Calculated properties

We ran r²SCAN on TaCuRb2S4 [Fddd] and found that its position of the hole polaron level relative to the valence band edge is 0.59 eV and its EST (hole) is 0.19 eV.